First-principles data

Formula & Space group & Functional & Remark & Result \\
\hline
AcBrCl$_{2}$ & Cmcm & r2SCAN+rVV10 & - & net magnetic moment 0.00 μB per formula unit \\
nickel indium oxide NiInO$_{3}$ & R3 & r2SCAN & - & total magnetic moment 1.0 μB per formula unit \\
Pd-Ni compound Pd$_{2}$Ni & I4/mmm & PBEsol+SOC & - & total magnetic moment 1.43 μB/formula unit \\
barium manganese phosphide BaMn$_{2}$P$_{2}$ & I4/mmm & HSE06 & not the ground state & magnetic moment per formula unit 0.00 μB \\
Sc4S3 & Cmcm & r2SCAN & - & total spin moment 0.00 μB/formula unit \\
Ti-Zn-Al compound Ti$_{5}$ZnAl$_{4}$ & P4/mmm & r2SCAN & - & net moment 1.97 μB/formula unit \\
LaInO3 & Cmcm & r2SCAN & - & total magnetic moment 0.00 μB per formula unit \\
K3BP2 & P42/mnm & r2SCAN & - & magnetic moment per formula unit 0.00 μB \\
potassium lanthanum neptunium oxide K$_{2}$LaNpO$_{6}$ & I4/m & r2SCAN & - & net magnetic moment 0.00 μB per formula unit \\
strontium rhodium iridium boride Sr$_{2}$Rh$_{3}$Ir$_{2}$B$_{4}$ & Fmmm & r2SCAN & - & magnetic moment 0.00 μB/formula unit \\
TaTc2Si & Fm-3m & r2SCAN & - & total spin moment 0.00 μB per formula unit \\
barium silver copper oxide Ba$_{2}$AgCuO$_{4}$ & I4/mmm & r2SCAN & - & total magnetic moment per formula unit 0.00 μB \\